First-principles data

compound	space group	case	method	remark	result
aluminum niobate	P2<sub>1</sub>2<sub>1</sub>2	-	HSEsol	-	computed lowest direct band-gap energy E<sub>dir</sub> 4.138 eV
Zn<sub>0.57</sub>In<sub>0.43</sub>O<sub>1.21</sub> glass	-	-	r²SCAN+rVV10	a learned potential made the glass	harmonic vibrational heat capacity per unit mass at 100 K 0.199 J g⁻¹ K⁻¹; harmonic vibrational heat capacity per unit mass at 150 K 0.282 J g⁻¹ K⁻¹; harmonic vibrational heat capacity per unit mass at 200 K 0.344 J g⁻¹ K⁻¹; harmonic vibrational heat capacity per unit mass at 250 K 0.389 J g⁻¹ K⁻¹; harmonic vibrational heat capacity per unit mass at 300 K 0.420 J g⁻¹ K⁻¹; harmonic vibrational heat capacity per unit mass at 400 K 0.457 J g⁻¹ K⁻¹
gold cadmium gallium telluride AuCdGaTe<sub>3</sub>	Cm	-	GGA-PBEsol	-	cell parameter a 14.68 Å; b-axis length 4.465 Å; lattice constant c 6.300 Å; density 6.780 g/cm3; ⟨d<sub>NN</sub>⟩ 2.671 Å; conventional unit cell angle β 115.3 °
Sr2NiO3Cl	P4/nmm	-	r²SCAN+U	-	shortest Ni–O bond length 1.91 Å; shortest Sr–O bond length 2.45 Å; shortest Sr–Cl bond length 2.98 Å
iron nickel germanide FeNi<sub>9</sub>Ge<sub>2</sub>	P4/mmm	-	r²SCAN+SOC	-	magnetization due to electron spin 0.56 T
magnesium selenide	I4/m	-	r²SCAN+rVV10 shifted to the HSE06 gap	-	photon energy hν at the 1 per micron onset of direct absorption 3.84 eV; computed energy difference ΔE (absorption onset minus band gap) 0.10 eV; photon energy hν at the 10 per micron onset of direct absorption 4.78 eV; optical absorption coefficient for vertical transitions at a wavelength of 589 nm 0.00 per μm; photovoltaic efficiency limit of a 0.5 μm film from direct optical transitions 0.2 %
zirconium tin oxide ZrSnO<sub>4</sub>	Cmmm	-	HSE	without LO-TO splitting	highest Γ-point phonon frequency 775 cm-1
intermetallic Ca<sub>2</sub>In<sub>7</sub>Sn<sub>2</sub>	C2/m	-	r²SCAN	-	stiffness coefficient c<sub>46</sub> 2.4 GPa
P4/nmm SrHBr(001)/P6<sub>3</sub>/m Si<sub>3</sub>N<sub>4</sub>(10-10) interface	-	-	r²SCAN+rVV10	-	work of separation W<sub>sep</sub> 0.43 J/m2; shortest interatomic distance across the interface 2.50 Å; interface dipole -1.30 eV
LiGaTi2O6	Cm	-	r²SCAN	-	enthalpy of formation -2.82 eV/atom
lutetium vanadium oxide LuV<sub>2</sub>O<sub>6</sub>	P-1	T/K = 300	r²SCAN+U	-	a-axis phonon thermal conductivity κ<sub>ph</sub> 4.0 W/m-K; lattice thermal conductivity along the b axis 4.1 W/m-K; lattice thermal conductivity along the c axis 5.5 W/m-K
CaBi2O4	C2/m	-	TASK	-	computed lowest direct band-gap energy E<sub>dir</sub> 3.563 eV
TiSi<sub>3</sub>NbC<sub>5</sub>	P3m1	-	SCAN	-	DOS near E<sub>F</sub> (about ±0.2 eV) 0.292 states/eV per atom
rubidium lanthanum cerium telluride Rb<sub>3</sub>La<sub>2</sub>CeTe<sub>6</sub>	C2/m	-	r²SCAN+rVV10 shifted to the HSE06 gap	-	n(0) 2.22; ε<sub>∞</sub> 4.95; real part of the complex refractive index at 589 nm 2.34; static electronic birefringence 0.114; birefringence at 589 nm 0.148; photon energy hν at the 1 per micron onset of direct absorption 3.63 eV
Na4BeAlSi4O12Cl	I-4	holes	r²SCAN+SOC	The holes are so heavy that they may hop rather than move in bands, which the calculation assumes	Seebeck coefficient (1e+18 cm⁻³ doping, 600 K) 815 μV/K; Seebeck coefficient (1e+19 cm⁻³ doping, 600 K) 616 μV/K; Seebeck coefficient (1e+20 cm⁻³ doping, 600 K) 418 μV/K; Seebeck coefficient (1e+21 cm⁻³ doping, 600 K) 216 μV/K
Y₈MnFe₄Sc₂GaO₂₄	P2₁/c, monoclinic	-	HSE	-	computed band gap in the presence of spin-orbit coupling 2.37 eV